DFT results

## NaGaOS (space group Pmc21)
r2SCAN results
shortest Ga–O bond length: 1.83 Å
shortest Ga–S bond length: 2.29 Å
shortest Na–O bond length: 2.35 Å

## orthorhombic Mo2V3B6 (space group Cmmm)
r2SCAN results
nearest-neighbour B–B distance: 1.71 Å
shortest V–B bond length: 2.26 Å
shortest Mo–B bond length: 2.28 Å

## triclinic Fe8O9 (space group P-1)
r2SCAN+U results
shortest Fe–O bond length: 1.97 Å

## rhombohedral TlAsTe2 (space group R3m)
r2SCAN+rVV10 results
shortest As–Te bond length: 2.89 Å
shortest Tl–Te bond length: 3.33 Å

## hexagonal In9Co2Sr (space group P6/mmm)
r2SCAN results
shortest Co–In bond length: 2.51 Å
shortest Sr–In bond length: 3.79 Å

## trigonal CuLi2K3F8 (space group P-3m1)
r2SCAN results
shortest Li–F bond length: 1.71 Å
shortest Cu–F bond length: 1.89 Å
shortest K–F bond length: 2.42 Å

## monoclinic NpLaSr2O6 (space group P2_1/c)
r2SCAN+U results
shortest Np–O bond length: 2.12 Å
shortest La–O bond length: 2.40 Å
shortest Sr–O bond length: 2.48 Å

## rhombohedral Ga2NiFe4 (space group R-3m)
r2SCAN results
nearest-neighbour Fe–Fe distance: 2.40 Å
shortest Fe–Ni bond length: 2.48 Å
shortest Fe–Ga bond length: 2.49 Å